{"compound": "PdPt2Sn6", "space_group": "#164", "method": "r2SCAN meta-GGA", "ħω_p (intraband, unscreened) [eV]": 5.73, "minimum unscreened plasma energy over polarizations [eV]": 5.41, "lowest bulk plasmon energy [eV]": 13.73, "opaque-surface solar absorptance α_sol [%]": 36, "visible light transmittance of a 10 nm film [%]": 16, "width of the energy range where the principal components of Re ε differ in sign [eV]": 0.00}
{"compound": "MgHg2S3", "space_group": "Cmc21", "method": "r2SCAN + spin-orbit coupling", "remark": "The undoped crystal's own electrons and holes change the coefficient by 10 μV/K or more up to 10¹⁸ per cm³ at 900 K, and the second set's often at heavier doping and lower temperature too. Those values hang on the gap, and on giving electrons and holes the same relaxation time. r2SCAN usually makes a gap too narrow. HSE06 gives these bands a gap of 1.74 eV", "intrinsic a-axis conductivity normalised by the relaxation time τ at 600 K [×10¹⁸ per Ω m s]": 7e-05, "intrinsic a-axis conductivity normalised by the relaxation time τ at 900 K [×10¹⁸ per Ω m s]": 0.0055, "relaxation-time-normalized electrical conductivity of the undoped crystal parallel to the b axis at 600 K [×10¹⁸ per Ω m s]": 7.1e-05, "relaxation-time-normalized electrical conductivity of the undoped crystal parallel to the b axis at 900 K [×10¹⁸ per Ω m s]": 0.0056, "intrinsic electrical conductivity in the c direction divided by the relaxation time at 600 K [×10¹⁸ per Ω m s]": 7.3e-05, "intrinsic electrical conductivity in the c direction divided by the relaxation time at 900 K [×10¹⁸ per Ω m s]": 0.0059}
{"compound": "Sr3IrO6", "space_group": "#148", "method": "r2SCAN meta-GGA", "m* of holes parallel to the (001) plane [mₑ]": 5.4, "hole effective mass along c [mₑ]": 5.3}
{"compound": "Cu2CoSiS4", "space_group": "#31", "method": "r2SCAN meta-GGA", "absolute value of the nuclear quadrupole coupling constant of cobalt [MHz]": 26.6, "highest pure quadrupole resonance frequency of cobalt [MHz]": 5.64, "principal component of the electric field gradient at the silicon site [×10²¹ V/m²]": 0.34, "Si quadrupolar asymmetry parameter η_Q": 0.23}
{"compound": "FeGaSi", "space_group": "#216", "method": "HSE06 hybrid DFT", "remark": "doubtful: a missing or small moment may come from starting with too little spin, or none", "V/N [Å3/atom]": 13.6}
{"compound": "(110)-oriented Mg4MnPd5 surface", "space_group": "#123", "system": "6.4 Å thick film", "method": "r2SCAN meta-GGA", "remark": "not the ground state; doubtful", "electronic density of states near the Fermi level (within about 0.2 eV) [states/eV per atom]": 0.470}
{"compound": "CaGa4O7", "space_group": "Pmn21", "method": "r2SCAN meta-GGA", "formation energy relative to the convex hull [meV atom⁻¹]": 109, "crystal binding energy relative to isolated atoms [eV per atom]": 4.97, "density ρ [g/cm3]": 4.21}
{"compound": "La2MgRhO6", "space_group": "#2", "method": "r2SCAN meta-GGA", "density ρ [g/cm3]": 6.82}
{"compound": "apatite-type Sr5V3O12Br", "system": "absolute temperature 300 K", "method": "r2SCAN meta-GGA", "cutoff frequency for 90% of the phonon heat transport in 100 nm grains [cm⁻¹]": 187}
{"compound": "defect chalcopyrite CdGa2Se4", "system": "hole-type charge carriers", "method": "r2SCAN + spin-orbit coupling", "S at carrier concentration 1e+18 cm⁻³ and T = 900 K [uV/K]": 733, "S at carrier concentration 1e+19 cm⁻³ and T = 900 K [uV/K]": 535, "S at carrier concentration 1e+20 cm⁻³ and T = 900 K [uV/K]": 341, "S at carrier concentration 1e+21 cm⁻³ and T = 900 K [uV/K]": 163}
{"compound": "Pd5AgTe", "space_group": "#123", "method": "PET-OMat-S (machine-learned potential)", "E_form [eV per atom]": -0.18}
{"compound": "C8H10Br3NO8Pb", "space_group": "#2", "method": "r2SCAN+rVV10", "V/N [Å3/atom]": 11.4}
{"compound": "CaYAgAl", "space_group": "F-43m", "method": "r2SCAN meta-GGA", "reflectance trough wavelength [nm]": 570, "reflectance at the dip minimum [%]": 41}
{"compound": "SrTiO3(110) [Pm-3m] grown on MoO3(100) [Pnma]", "method": "r2SCAN+rVV10", "work of separation W_sep [J/m2]": 0.343, "shortest interfacial contact distance [Å]": 2.70, "interface dipole potential step ΔV [eV]": -0.276}
{"compound": "Nb3Sb/CdSe(000-1) Schottky junction", "method": "r2SCAN with HSE06 band edges", "remark": "this method failed its lab check", "electron barrier height [eV]": 0.07, "hole barrier height [eV]": 1.35}
{"compound": "CuMg2GaSe4", "space_group": "#82", "method": "DD-r2SCANH with spin-orbit coupling", "difference between the lowest direct and fundamental band gaps (E_dir − E_g) in DD-r2SCANH [eV]": 0.00}